Computed values

Crystal, Symmetry, System, Functional, Remark, Highest power factor over relaxation time (300 K) [×10¹⁰ W/(m K² s)], Highest power factor over relaxation time (600 K) [×10¹⁰ W/(m K² s)], Highest power factor over relaxation time (900 K) [×10¹⁰ W/(m K² s)]
Sc2TeS2, Immm, holes, r2SCAN + spin-orbit coupling, "The undoped crystal's own electrons and holes change the coefficient by 10 μV/K or more up to 10¹⁸ per cm³ at 900 K, and the second set's often at heavier doping and lower temperature too. Those values hang on the gap, and on giving electrons and holes the same relaxation time. r2SCAN usually makes a gap too narrow. HSE06 gives these bands a gap of 1.43 eV", 6.2, 19, 34